DFT (r2SCAN) run on cubic CuHfF6 in No. 225 (remark: has imaginary modes) finished: wavenumber of the most imaginary phonon mode = -52 cm⁻¹, frequency of the highest phonon mode = 680 cm⁻¹
r2SCAN+U run on monoclinic Sr2FeReO6 in No. 12 (remark: has imaginary modes) finished: wavenumber of the most imaginary phonon mode = -231 cm⁻¹
DFT (r2SCAN) run on alluaudite-type NaCdIn2(PO4)3 (remark: has imaginary modes) finished: wavenumber of the most imaginary phonon mode = -35 cm⁻¹, frequency of the highest phonon mode = 1185 cm⁻¹, highest LO phonon frequency at Γ = 1184 cm⁻¹
r2SCAN+rVV10 run on rhombohedral Bi2GeS4 in No. 166 (remark: has imaginary modes) finished: wavenumber of the most imaginary phonon mode = -73 cm⁻¹, frequency of the highest phonon mode = 278 cm⁻¹
DFT (r2SCAN) run on hexagonal Ca4Zn3F14 in No. 189 (remark: has imaginary modes) finished: wavenumber of the most imaginary phonon mode = -49 cm⁻¹, frequency of the highest phonon mode = 544 cm⁻¹, highest LO phonon frequency at Γ = 544 cm⁻¹
DFT (r2SCAN) run on cubic Cu3AsO4 in No. 215 (remark: has imaginary modes) finished: wavenumber of the most imaginary phonon mode = -122 cm⁻¹
r2SCAN+rVV10 run on HfS2 in P63/mmc (remark: has imaginary modes) finished: wavenumber of the most imaginary phonon mode = -15 cm⁻¹, frequency of the highest phonon mode = 339 cm⁻¹
r2SCAN+U run on Sr4CoRe2O12 in R-3m (remark: has imaginary modes) finished: wavenumber of the most imaginary phonon mode = -106 cm⁻¹, frequency of the highest phonon mode = 863 cm⁻¹